Calculated properties

When Li2U3O7(PO4)2 [I4_1/amd, tetragonal] is calculated with r²SCAN, the volume of the unit cell (88 atoms) is 1289 Å³ and the volume per atom is 14.65 Å³.
When pyrochlore Y2V2O7 is calculated with MACE-MPA-0 (machine-learned potential), the cell volume V is 1039 Å³ and the number of formula units Z is 8.
When CsRb2Na3As2 [R-3m, rhombohedral] is calculated with PBEsol+D3(BJ), the conventional cell volume (hexagonal axes) is 813.5 Å³ and the number of formula units Z is 3.
When Cs2TeSeS [Cm] is calculated with r²SCAN, the volume of the unit cell is 384.7 Å³ and the number of atoms in the cell is 10.
We ran HSE on CaIn2Bi [C2/m, monoclinic] and found that its conventional cell volume is 227.1 Å³, its number of atoms in the cell is 8 and its volume per atom is 28.38 Å³.
When KCdP [P6_3/mmc, hexagonal] is calculated with PET-OMAD-S (machine-learned potential), the cell volume V is 164.1 Å³ and the number of atoms in the cell is 6.
When LaCu6Ga6 [Immm, orthorhombic] is calculated with r²SCAN, the unit cell volume (26 atoms) is 386.6 Å³.
When BaMo4(PO4)6 [P1, triclinic] is calculated with r²SCAN+U, the conventional cell volume (35 atoms) is 480.9 Å³.
We ran r²SCAN+rVV10 on Sc4SbS2 [C2/m, monoclinic] and found that its cell volume (14 atoms) is 303.5 Å³ and its volume per atom is 21.68 Å³.
We ran r²SCAN on InAl3P2Sb2 [Cm, monoclinic] and found that its unit-cell volume is 415.0 Å³ and its number of atoms in the cell is 16.
We ran r²SCAN+rVV10 on BaSrLaIn5As6 [P3m1, trigonal] and found that its conventional cell volume is 406.3 Å³, its number of atoms in the cell is 14 and its volume per atom is 29.02 Å³.
We ran GGA-PBEsol on NbV4Ni [F-43m, cubic] and found that its volume of the conventional unit cell (24 atoms) is 327.9 Å³.
We ran MACE-MPA-0 (machine-learned potential) on Co2GeSi [P2_1, monoclinic] and found that its cell volume V is 92.31 Å³ and its number of formula units Z is 2.
We ran r²SCAN+U on CuCoF6 [C2, monoclinic] and found that its unit-cell volume is 171.4 Å³ and its number of formula units Z is 2.
When CsCl-type VRu is calculated with LDA, the unit cell volume (2 atoms) is 25.61 Å³.
When CoSeBr [C2/m, monoclinic] is calculated with rVV10 (remark: doubtful: it relaxed to a cell whose proportions differ from the given one's by over 8%), the volume of the conventional unit cell is 254.0 Å³ and the number of atoms in the cell is 12.
We ran GGA-PBE on NbMoBC [Cmcm, orthorhombic] and found that its unit cell volume is 174.2 Å³ and its number of atoms in the cell is 16.
We ran GGA-PBEsol on Ga2Al2N3P [P3m1, trigonal] and found that its volume of the conventional unit cell is 102.1 Å³ and its number of atoms in the cell is 8.
When Ni5Ag3 [Pmm2, orthorhombic] is calculated with EAM (force field), the cell volume (Z = 1) is 110.2 Å³.
When Hf4O [Pm-3m] is calculated with GGA-PBEsol, the cell volume (5 atoms) is 88.14 Å³.
We ran HSE on KAgRbIrH6 [F-43m] and found that its cell volume is 557.8 Å³ and its number of formula units Z is 4.
When LaRhIn4Si2 [P4/mmm, tetragonal] is calculated with HSE, the unit-cell volume is 176.6 Å³ and the number of formula units Z is 1.
We ran MACE-MPA-0 (machine-learned potential) on TiSiO4 [F-43m, cubic] and found that its unit cell volume (24 atoms) is 501.0 Å³.
We ran r²SCAN+D3(BJ) on NbTi2S2Se4 [P3m1, trigonal] and found that its volume of the conventional unit cell (9 atoms) is 195.2 Å³.